Computed values

With r²SCAN+rVV10, we obtain for amorphous Ge23Ga5Se72 (remark: a learned potential made the glass) an isochoric specific heat capacity from harmonic phonons at 500 K of 0.317 J/g·K and an isochoric specific heat capacity from harmonic phonons at 600 K of 0.319 J/g·K.